Simulation summary

When a nanosheet of GeP (bilayer, parallel stacking, P above subsurface P) is calculated with MACE-MPA-0+D3(BJ) (machine-learned potential), the binding energy of the two layers is 0.616 J/m².